NaGaAs (space group C2/m) was studied in PBEsol+D3, where its conventional cell volume (12 atoms) equals 272.5 Å³.

Within BEEF-vdW, MgPt3O8 (space group R-3m, No. 166) is found to have a conventional cell volume (hexagonal axes, 36 atoms) of 470.2 Å³ and a volume per atom of 13.06 Å³.

Within r²SCAN, CaZrBi (space group P4/nmm, No. 129) is found to have a conventional cell volume of 167.5 Å³ and a number of formula units Z of 2.

Within r²SCAN, Na2LaBiTe4 (space group P2/m, No. 10) is found to have a conventional cell volume (Z = 1) of 272.1 Å³ and a volume per atom of 34.02 Å³.

RaCu2TiS4 (space group P2221) was studied in r2SCAN+rVV10, where its conventional cell volume equals 388.2 Å³ and its number of formula units Z equals 2.

Zr6C5 (space group C2/m, No. 12) was studied in r²SCAN, where its conventional cell volume (Z = 2) equals 314.2 Å³ and its volume per atom equals 14.28 Å³.

KZrAsO5 (space group C2/c, No. 15) was studied in SevenNet-l3i5 (machine-learned potential), where its conventional cell volume (Z = 4) equals 488.1 Å³.

CaLa5Zn4 (space group P4/mmm, No. 123) was studied in r²SCAN, where its conventional cell volume (10 atoms) equals 293.7 Å³.

In3GaSb2Bi2 (space group C2, No. 5) was studied in GGA-PBEsol, where its conventional cell volume equals 549.2 Å³, its number of formula units Z equals 2 and its volume per atom equals 34.32 Å³.

Within WC, Si3GeSn2 (space group P3m1) is found to have a conventional cell volume of 150.2 Å³, a number of formula units Z of 1 and a volume per atom of 25.04 Å³.

Within rev-vdW-DF2, B2NSb (space group P-6m2, No. 187) is found to have a conventional cell volume (4 atoms) of 62.45 Å³.

PtVSbS6 (space group P-1) was studied in r2SCAN+rVV10, where its conventional cell volume (Z = 4) equals 735.5 Å³ and its volume per atom equals 20.43 Å³.

Nb3MoN4 (space group P-6m2, No. 187) was studied in SevenNet-0 (machine-learned potential), where its conventional cell volume equals 86.47 Å³ and its number of formula units Z equals 1.

YCoC (space group P42/mmc) was studied in GGA-PBEsol, where its conventional cell volume (6 atoms) equals 87.72 Å³.

α-PbO (space group P4/nmm, No. 129) was studied in rev-vdW-DF2, where its conventional cell volume (Z = 2) equals 81.95 Å³.

Within HSE, Sc2TiTe4 (space group Cmmm, No. 65) is found to have a conventional cell volume (Z = 2) of 388.9 Å³.

Within HSE, Sc5Pt2Au3PbSn2Bi2 (space group P6_3mc, No. 186) is found to have a conventional cell volume of 656.1 Å³, a number of formula units Z of 2 and a volume per atom of 21.87 Å³.

Within PET-OMAD-S (machine-learned potential), Cd2Al (space group Cmmm, No. 65) is found to have a conventional cell volume (Z = 4) of 237.8 Å³.

Within GGA-PBEsol, Al3P2As (space group Cc, No. 9) is found to have a conventional cell volume (24 atoms) of 509.1 Å³.

KNaGdScS4 (space group P2_1/m, No. 11) was studied in r²SCAN, where its conventional cell volume (16 atoms) equals 370.1 Å³.

Within optPBE-vdW, Co2NiAl4 (space group R-3m) is found to have a conventional cell volume (hexagonal axes) of 275.9 Å³ and a number of formula units Z of 3.

Within SevenNet-0 (machine-learned potential), Rh5NiCu4 (space group P3m1, No. 156) is found to have a conventional cell volume of 131.6 Å³ and a number of formula units Z of 1.

β-KBiSe2 was studied in GGA-PBE, where its conventional cell volume (hexagonal axes) equals 375.2 Å³ and its number of atoms in the cell equals 12.

ScPd7Ga2 (space group I4/mmm, No. 139) was studied in GGA-PBEsol, where its conventional cell volume equals 314.9 Å³, its number of atoms in the cell equals 20 and its volume per atom equals 15.75 Å³.

Within PET-OMAD-S (machine-learned potential), InAlN2 (space group R3m) is found to have a conventional cell volume (hexagonal axes, 12 atoms) of 154.9 Å³ and a volume per atom of 12.91 Å³.

Within optB88-vdW, ordered Sn0.75Si0.25 (space group P-4m2, No. 115) is found to have a conventional cell volume of 128.5 Å³, a number of atoms in the cell of 4 and a volume per atom of 32.12 Å³.

MnNbO4 (space group I-4m2, No. 119) was studied in PET-OMat-S (machine-learned potential) (remark: doubtful: it relaxed to a cell whose proportions differ from the given one's by over 8%), where its conventional cell volume equals 155.7 Å³ and its number of formula units Z equals 2.

Within GGA-PBE, Pb2TiSnO6 (space group P4/mmm) is found to have a conventional cell volume (10 atoms) of 132.9 Å³.

Within HISS+SOC, Ag2HgSiS2Se2 (space group Fmm2, No. 42) is found to have a conventional cell volume of 764.8 Å³ and a number of atoms in the cell of 32.

Within r²SCAN, Cu2Al2SeS3 (space group C2, No. 5) is found to have a conventional cell volume (16 atoms) of 305.3 Å³.

Within r²SCAN, NbCoB (space group Pmmn, No. 59) is found to have a conventional cell volume (30 atoms) of 328.8 Å³.

Within PET-OMat-S (machine-learned potential), SrLa2FeO6 (space group R-3, No. 148) is found to have a conventional cell volume (hexagonal axes, Z = 3) of 448.4 Å³ and a volume per atom of 14.95 Å³.